BEEF-vdW predicts that HgCu5 [Amm2] has a cell volume of 171.1 Å³ and a number of atoms in the cell of 12.

DFT-PBE gives chalcopyrite copper indium diselenide [I-42d, #122] a cell volume (16 atoms) of 407.6 Å³.

PET-OMAD-S (machine-learned potential) gives TiMoCN [P4/mmm, #123] a cell volume (Z = 1) of 39.24 Å³.

HISS+SOC gives Pt5Ag [Cmmm, #65] a cell volume of 183.3 Å³, a number of atoms in the cell of 12 and a volume per atom of 15.27 Å³.

DFT-PBEsol predicts that chalcopyrite cadmium tin arsenide [I-42d, #122] has a cell volume of 445.7 Å³ and a number of atoms in the cell of 16.

DFT (r2SCAN) predicts that NbSnO4 [P2_13, #198] has a cell volume (24 atoms) of 352.0 Å³.

PET-OMAD-S (machine-learned potential) gives Co2ZrSi2 [I4/mmm, #139] a cell volume of 131.4 Å³, a number of atoms in the cell of 10 and a volume per atom of 13.14 Å³.

DFT (r2SCAN) gives Co4Ni5 [I4/mmm, #139] a cell volume of 190.6 Å³ and a number of formula units Z of 2.